Calculated properties

Within r2SCAN+rVV10, the ZrN(100)/V(100) interface, coincidence cell 3 is found to have a work of separation of 3.36 J/m², a shortest distance across of 2.04 Å and a contact potential of -1.79 eV.

Within r2SCAN+rVV10, Zn(0001) on YF3(010) (β-YF3 structure) (remark: this method failed a lab check: a work of adhesion's change between two substrates) is found to have a work of separation of 0.31 J/m², a work of adhesion (at most twice the metal's surface energy) of 0.31 J/m² and a contact angle of 117 degrees.

Within r2SCAN+rVV10, the Ag(100)/BaMoO₃(100) interface is found to have a work of separation of 1.39 J/m², a shortest distance across of 2.45 Å and a contact potential of 1.06 eV.

Within r2SCAN+rVV10, the NiSb₂(110)/BaMgF₄(010) interface (remark: this method failed a lab check: work of separation) is found to have a work of separation of 0.296 J/m².

the KMgF₃(100)/Si(110) interface, coincidence cell 3 was studied in r2SCAN+rVV10, where its work of separation equals 0.452 J/m², its shortest distance across equals 1.69 Å and its interface dipole equals -1.48 eV.

Within r2SCAN+rVV10, the CuAu(101)/Pb-terminated tetragonal perovskite-type PbTiO₃(100) interface (remark: this method failed a lab check: a work of adhesion's change between two substrates) is found to have a work of separation of 0.73 J/m², a work of adhesion (at most twice the metal's surface energy) of 0.73 J/m² and a contact angle of 119 degrees.

the KYS₂(101̄4)/MgSiN₂(010) interface was studied in r2SCAN+rVV10, where its work of separation equals 0.80 J/m², its shortest distance across equals 2.27 Å and its interface dipole equals -0.10 eV.

Within r2SCAN+rVV10, the Ta₂C(011̄1)/MnO₂(100) interface (remark: this method failed a lab check: work of separation) is found to have a work of separation of 4.44 J/m².

the Ru₅Si₃(100)/Ru(101̄1) interface was studied in r2SCAN+rVV10, where its work of separation equals 5.21 J/m², its shortest distance across equals 2.28 Å and its contact potential equals -0.432 eV.

Within r2SCAN+rVV10, the FePt(101)/La₂SiO₅(010) interface (remark: this method failed a lab check: work of separation) is found to have a work of separation of 1.33 J/m².

Within r2SCAN+rVV10, the Cu₃Au(111)/anti-CdI2-type Ta₂C(011̄2) interface is found to have a work of separation of 3.60 J/m², a work of adhesion (at most twice the metal's surface energy) of 3.26 J/m², a contact angle of 0 degrees and a spacing of 1.79 Å.

Pm-3m MgAg(110) on F-43m CdTe(110) was studied in r2SCAN+rVV10 (remark: this method failed a lab check: work of separation), where its work of separation equals 0.958 J/m².